## tetragonal Ga2TeS2 (space group I4_1md)
r2SCAN results
hole Fröhlich coupling constant: 1.6
dimensionless Fröhlich coupling strength for conduction electrons: 0.67

## Hf(AsO4)F (space group C2/m)
r2SCAN results
hole Fröhlich coupling constant: 8.4
dimensionless Fröhlich coupling strength for conduction electrons: 3.8